DFT results

1. NaAgCl₂ (space group P4/mmm): PET-OMAD-S (machine-learned potential) unit cell volume 83.34 Å³, number of atoms in the cell 4, volume per atom 20.84 Å³